Calculated properties

Calculations on SrMg2Sb2 (space group P-3m1) (-2% biaxial strain in the (0001) plane) with HSE06@PBE yield a calculated band gap of 1.53 eV. Calculations on Nd3TmO6 (space group P3m1) with r2SCAN (remark: 4f moments left out) yield a magnetic moment of 0.00 μB per atom.